| Compound | Space group | Functional | Result |
|---|---|---|---|
| Ba₃Pt₈Ag | R3m | r2SCAN | Ba 5p orbital occupancy per atom 6.0; barium 5p band centre (filled states only, Fermi level at zero) -13.06 eV; Pt 5d orbital occupancy per atom 9.1; platinum 5d band centre (filled states only, Fermi level at zero) -2.87 eV; Ag 4d orbital occupancy per atom 9.9; silver 4d band centre (filled states only, Fermi level at zero) -4.20 eV |
| PbSO₃ (lead(II) sulfite) | P2₁/m | r2SCAN | Pb 6s orbital occupancy per atom 2.0; occupied Pb 6s band center relative to the valence band maximum -5.97 eV; Pb 6p orbital occupancy per atom 0.9; occupied Pb 6p band center relative to the valence band maximum -4.07 eV; S 3p orbital occupancy per atom 2.1; occupied S 3p band center relative to the valence band maximum -5.68 eV |
| Ce₈CN₃Cl₄ | R3̄m | r2SCAN | Ce 5d orbital occupancy per atom 1.9; cerium 5d band centre (filled states only, Fermi level at zero) -2.58 eV; Ce 4f orbital occupancy per atom 1.2; cerium 4f band centre (filled states only, Fermi level at zero) -0.53 eV; C 2p orbital occupancy per atom 3.0; carbon 2p band centre (filled states only, Fermi level at zero) -2.19 eV |
| C₃₆H₄₄ | P1̄ | r2SCAN+rVV10 | C 2p orbital occupancy per atom 3.1; occupied C 2p band center relative to the valence band maximum -5.40 eV; H 1s orbital occupancy per atom 0.7; occupied H 1s band center relative to the valence band maximum -5.46 eV |